Simulation summary

| compound | space group | system | method | remark | net magnetization [Bohr magnetons per atom] |
|---|---|---|---|---|---|
| ZrMnAl | Amm2 | - | r2SCAN+rVV10 | the magnetic order is undecided | 0.38 |
| Y3BiO7 | Cmcm | - | r2SCAN | - | 0.00 |
| C₈H₅NiS₅ | P2₁ | under 6 GPa | r2SCAN+D3(BJ) | - | 0.05 |
| tetragonal PdO | - | - | r2SCAN | - | 0.00 |
| BiNiTeO6 | P-31c | - | r2SCAN+U | - | 0.11 |
| Ag2HgSnSe2S2 | Pc | - | r2SCAN+rVV10 | - | 0.00 |
| KAmNb₆Cl₁₈ | R3 | - | r2SCAN+rVV10 | - | 0.26 |
| Ba₄U₃S₁₀ | I4/mmm | - | r2SCAN+rVV10 | - | 0.00 |
| MoCoNi₃ | Cm | - | PBEsol | - | 0.17 |
| Fe₂Ni₃Cu(110) slab | P4/mmm | 7.0 Å thin film | N12 | - | 1.14 |
| PrYCo₄ | F4̄3m | - | r2SCAN | 4f moments left out; the magnetic order is undecided | 0.66 |
| V₈InC₄ | C2/m | - | r2SCAN | - | 0.00 |
| CoRuSi | Pnma | - | r2SCAN | - | 0.00 |
| Cu₃SeS₂ | R3̄m | - | r2SCAN | - | 0.00 |
| Mn₂InCrS₆ | C2/m | - | r2SCAN+rVV10 | - | 0.00 |
| CrMo | Fd3̄m | with the lattice vectors of VMo | WC | - | 0.00 |
| Ca2ScMoO6 | P21/c | - | r2SCAN+U | - | 0.10 |
| Mn2CrGeS6 | R3 | - | GAM | - | 1.07 |
| mullite-type Bi₂Fe₄O₉ | - | - | r2SCAN+D4 | in its own antiferromagnetic order | 0.00 |
| Pd₃Cd | P6₃/mmc | - | r2SCAN | - | 0.00 |
| Sb₃AsTe₆ | P2₁/m | - | r2SCAN+D4 | - | 0.00 |
| ScNiGa2 | Cmcm | - | r2SCAN | - | 0.00 |
| FeNi₃Ge₃As | Pm | - | r2SCAN | - | 0.00 |
| BaRh₂SnSb | P4/nmm | - | r2SCAN | - | 0.00 |
| ZrTi3Ta16N24 | P312 | - | r2SCAN | - | 0.00 |
| Ru2HfGe | Fm-3m | - | r2SCAN+rVV10 | - | 0.00 |
| FeRhAu₂ | P4mm | - | r2SCAN | - | 1.03 |
| NaMn(SO₄)₂ | P1̄ | - | r2SCAN+U | - | 0.33 |
| CuMgP₄O₁₂ | C2/c | - | r2SCAN | - | 0.06 |
| Ti₆ZnBi₂ | P6̄2m | - | r2SCAN | - | 0.00 |
| Co₃Pt | Pm3̄m | - | r2SCAN | - | 1.59 |
| Ru₂O₃F₃ | R3̄ | - | r2SCAN | - | 0.00 |